- AgHg2GaS4 (space group I-42m), F on S's site, in the growth that favours it most: r²SCAN with HSE06 band edges (remark: further charges may be stable) ΔE_f(q = +1) with the Fermi energy at the VBM -0.18 eV, ΔE_f(q = -1) with the Fermi energy at the VBM 2.19 eV
- VOHF (space group P212121): r²SCAN+U shortest O–H bond length 0.97 Å, shortest H–F bond length 1.80 Å, shortest V–O bond length 2.12 Å
- melt-quenched amorphous 54Ta2O5–20.6SiO2–20.6TiO2–4.8Ga2O3 (mol%): r²SCAN+rVV10 (remark: a learned potential made the glass) harmonic phonon specific heat at 500 K 0.411 kJ/(kg K), harmonic phonon specific heat at 600 K 0.427 kJ/(kg K)
- melt-quenched amorphous Hf0.82Si0.13Zr0.05O0.918N0.721: r²SCAN with HSE06's shift (remark: a learned potential made the glass) calculated Tauc gap 3.318 eV, refractive index at a wavelength of 633 nm 2.382
- C28H14Cl2N4 (space group P-1): r²SCAN+D3(BJ) longest N bond length in the first coordination shell 1.322 Å
- InBF4 (space group Pnma), (100) slab, F (out of BF) termination above B (out of BF) and 2 F: r²SCAN filled surface-state position with respect to the VB maximum 0.35 eV, azimuthally averaged tensile surface stress -0.2 N/m
- film of cubic RbBr(100) on tetragonal BaS3(001): r²SCAN+rVV10 with HSE06 band edges valence band offset of RbBr with respect to BaS3 -0.197 eV, conduction band offset of RbBr with respect to BaS3 2.71 eV
- Cr4GaAgSe8 (space group F-43m): r²SCAN elastic stiffness C11 105 GPa, elastic stiffness C12 59.1 GPa, elastic stiffness C44 36.6 GPa